Computed values

| Crystal | Symmetry | Method | Lattice vibrational free energy at 50 K [meV/atom] | Lattice vibrational free energy at 100 K [meV/atom] | Lattice vibrational free energy at 200 K [meV/atom] | Lattice vibrational free energy at 298 K [meV/atom] | Lattice vibrational free energy at 600 K [meV/atom] | Lattice vibrational free energy at 1000 K [meV/atom] |
|---|---|---|---|---|---|---|---|---|
| SrSc2S4 | Pnma | DFT-r2SCAN | 39 | 36 | 22 | -2 | -119 | -332 |